Simulation summary

| Crystal | Symmetry | System | Functional | Result |
|---|---|---|---|---|
| wurtzite BeS | P63mc, no. 186 | negative charge carriers (e⁻) | HSE06 + SOC | largest ratio of power factor to scattering time at 300 K with a thermopower of at least 100 μV/K in magnitude 5.6 ×10¹⁰ W/(m K² s) |
| Cd(CH4N2S)2(SCN)2·2H2O | P-1 | electrons | r2SCAN + SOC | (S²σ/τ)_max at T = 300 K 13 ×10¹⁰ W/(m K² s); (S²σ/τ)_max at T = 600 K 17 ×10¹⁰ W/(m K² s); (S²σ/τ)_max at T = 900 K 16 ×10¹⁰ W/(m K² s) |
| Zn3O(SO4)2 | Cmcm | electrons | HSE06 + SOC | (S²σ/τ)_max at T = 300 K 2.8 ×10¹⁰ W/(m K² s); (S²σ/τ)_max at T = 600 K 7.8 ×10¹⁰ W/(m K² s); (S²σ/τ)_max at T = 900 K 14 ×10¹⁰ W/(m K² s) |
| TlSe-type STl | - | hole transport | HSE06 + SOC | (S²σ/τ)_max at T = 300 K 3.2 ×10¹⁰ W/(m K² s); (S²σ/τ)_max at T = 600 K 8.4 ×10¹⁰ W/(m K² s); (S²σ/τ)_max at T = 900 K 14 ×10¹⁰ W/(m K² s) |